DFT results

formula & symmetry & case & theory & remark & result \\
\hline
ZrMnNiAl5 & I4mm, no. 107 & - & r²SCAN & - & density 4.70 g/cm³ \\
Zr5SiSb3 & P63/mcm & dilute Mo solute & r²SCAN & it replaces Si; with a chemical potential of -1.56 eV for the replaced atom & heat of solution from its element 0.84 eV \\
C8H11NO7 & P-1 & - & r²SCAN+rVV10 & - & energy above hull 108 meV/atom; cohesive energy 4.83 eV/atom; density 1.75 g/cm³ \\
SrAg2GeS4 & I222, no. 23 & holes & HSE06+SOC & - & Seebeck coefficient at 900 K (doping 1e+18 per cm³) 538 μV/K; Seebeck coefficient at 900 K (doping 1e+19 per cm³) 342 μV/K; Seebeck coefficient at 900 K (doping 1e+20 per cm³) 160 μV/K \\